Computed values

DFT-r2SCAN gives Al1 Ca2 Ga1 O5 in Ima2, no. 46 (at 300 K) a third- to second-order force ratio F_3/F_2 in percent at classical thermal displacements of 15, a percentage contribution of four-phonon processes to the scattering of heat-carrying phonons of 8 and a percentage of lattice thermal conductivity from wave-like tunnelling of 14. r2SCAN+rVV10 gives CrSbSe4 in C2/m (at 300 K) a third- to second-order force ratio F_3/F_2 in percent at classical thermal displacements of 18, a percentage contribution of four-phonon processes to the scattering of heat-carrying phonons of 5 and a percentage of lattice thermal conductivity from wave-like tunnelling of 0.00. DFT-r2SCAN predicts that Mg1 P4 Si2 Zn1 in I-4, no. 82 (at 600 K) has a third- to second-order force ratio F_3/F_2 in percent at classical thermal displacements of 22, a percentage contribution of four-phonon processes to the scattering of heat-carrying phonons of 11 and a percentage of lattice thermal conductivity from wave-like tunnelling of 2. r2SCAN+rVV10 predicts that Ca2Ga2Se2S3 in P-3m1 (at 600 K) has a third- to second-order force ratio F_3/F_2 in percent at classical thermal displacements of 28, a percentage contribution of four-phonon processes to the scattering of heat-carrying phonons of 14 and a percentage of lattice thermal conductivity from wave-like tunnelling of 5. DFT-r2SCAN gives B1 Cu2 Ga1 Se4 in I-4, no. 82 (at 300 K) a third- to second-order force ratio F_3/F_2 in percent at classical thermal displacements of 18, a percentage contribution of four-phonon processes to the scattering of heat-carrying phonons of 8 and a percentage of lattice thermal conductivity from wave-like tunnelling of 2. DFT-r2SCAN predicts that chalcopyrite zinc tin nitride (at 600 K) has a third- to second-order force ratio F_3/F_2 in percent at classical thermal displacements of 23, a percentage contribution of four-phonon processes to the scattering of heat-carrying phonons of 13 and a percentage of lattice thermal conductivity from wave-like tunnelling of 2. r2SCAN+rVV10 gives Se4 Sn1 Y2 in C2/m, no. 12 (at 300 K) a third- to second-order force ratio F_3/F_2 in percent at classical thermal displacements of 21, a percentage contribution of four-phonon processes to the scattering of heat-carrying phonons of 13 and a percentage of lattice thermal conductivity from wave-like tunnelling of 17. r2SCAN+rVV10 gives Na1 Rb1 S1 in P4/nmm, no. 129 (at 300 K) a third- to second-order force ratio F_3/F_2 in percent at classical thermal displacements of 24, a percentage contribution of four-phonon processes to the scattering of heat-carrying phonons of 12 and a percentage of lattice thermal conductivity from wave-like tunnelling of 5. DFT-r2SCAN predicts that CuCd2GaS4 in Cm (at 300 K) has a third- to second-order force ratio F_3/F_2 in percent at classical thermal displacements of 22, a percentage contribution of four-phonon processes to the scattering of heat-carrying phonons of 23 and a percentage of lattice thermal conductivity from wave-like tunnelling of 5. DFT-r2SCAN gives indium antimonate in Cmmm, no. 65 (at 300 K) a third- to second-order force ratio F_3/F_2 in percent at classical thermal displacements of 13, a percentage contribution of four-phonon processes to the scattering of heat-carrying phonons of 7 and a percentage of lattice thermal conductivity from wave-like tunnelling of 1. DFT-r2SCAN predicts that Ag2 O6 Te1 Zr1 in R-3, no. 148 (at 600 K) has a third- to second-order force ratio F_3/F_2 in percent at classical thermal displacements of 21, a percentage contribution of four-phonon processes to the scattering of heat-carrying phonons of 26 and a percentage of lattice thermal conductivity from wave-like tunnelling of 27. r2SCAN+rVV10 gives Ba6 S2 Se1 Te3 in C2/m, no. 12 (at 300 K) a third- to second-order force ratio F_3/F_2 in percent at classical thermal displacements of 20, a percentage contribution of four-phonon processes to the scattering of heat-carrying phonons of 8 and a percentage of lattice thermal conductivity from wave-like tunnelling of 6. r2SCAN+rVV10 gives Si1 Te4 Zn2 in I-42m, no. 121 (at 600 K) a third- to second-order force ratio F_3/F_2 in percent at classical thermal displacements of 27, a percentage contribution of four-phonon processes to the scattering of heat-carrying phonons of 17 and a percentage of lattice thermal conductivity from wave-like tunnelling of 4. DFT-r2SCAN predicts that Ge1 O16 Sn7 in Immm, no. 71 (at 600 K) has a third- to second-order force ratio F_3/F_2 in percent at classical thermal displacements of 18 and a percentage contribution of four-phonon processes to the scattering of heat-carrying phonons of 7. r2SCAN+U gives Li1 Mn4 O8 in P212121, no. 19 (at 300 K) a third- to second-order force ratio F_3/F_2 in percent at classical thermal displacements of 14, a percentage contribution of four-phonon processes to the scattering of heat-carrying phonons of 2 and a percentage of lattice thermal conductivity from wave-like tunnelling of 4. DFT-r2SCAN gives As4 Ge1 Si1 Zn2 in I-4, no. 82 (at 300 K) a third- to second-order force ratio F_3/F_2 in percent at classical thermal displacements of 16, a percentage contribution of four-phonon processes to the scattering of heat-carrying phonons of 9 and a percentage of lattice thermal conductivity from wave-like tunnelling of 1.